First-principles data

* Zn5Mg2O7 (R3m): PET-MAD-S 1.6 (machine-learned potential) elastic stiffness coefficient c44 36.36 GPa, Poisson's ratio (Hill) 0.361, longitudinal sound speed in the polycrystalline material 6.341 km/s, isotropic aggregate V_S 2.953 km/s, θ_D from elastic constants 434.9 K
* AlIrMg (P-62m): DFT-r2SCAN unscreened Drude plasma energy 4.75 eV, lowest bare plasma energy over all polarisations 4.57 eV, lowest plasmon energy 17.97 eV, −ε′/ε″ (633 nm) 0.16, solar-weighted absorptance of an optically thick sample 35 %, visible light transmittance of a 10 nm film 20 %
* C10H7Br3N2O (P-1): r²SCAN+rVV10 elastic stiffness C45 -0.9 GPa, elastic stiffness C46 -1.3 GPa, elastic stiffness C56 1.3 GPa
* orthorhombic Ni4B3, (3 0 1) slab, no spin: DFT-PBEsol surface energy per unit area 2.69 J/m^2
* ScNa2O6I (R-3): DFT-r2SCAN ΔH_f -1.84 eV per atom
* Ca2Pt2Cu (C2/c): DFT-r2SCAN DOS at the Fermi level (SOC included) 0.35 per eV per atom, cohesive energy including spin-orbit coupling 4.44 eV per atom
* TiAlLiO4 (P4322): r²SCANh, of the electrons alone, at long wavelengths birefringence Δn 0.028, refractive index n 1.926
* Gd2OSe2 (Pnma): DFT-r2SCAN ⟨q_Bader⟩(Gd) 1.98 e, ⟨q_Bader⟩(O) -1.37 e, ⟨q_Bader⟩(Se) -1.29 e